C4H7ON in P-1 was studied in r²SCAN+rVV10, where its unit cell volume equals 201.2 Å³ and its number of formula units Z equals 2. Within rVV10, ZnIn2P2I2 in R3m is found to have a unit cell volume (hexagonal axes, Z = 6) of 1304 Å³. Ga4Pd2Sc in R-3m was studied in DFT (PBEsol), where its cell volume V (hexagonal axes) equals 344.0 Å³ and its number of atoms in the cell equals 21. Within r²SCAN0, α-trimagnesium dibismuthide in P-3m1 is found to have a volume of the conventional unit cell of 137.4 Å³ and a number of formula units Z of 1.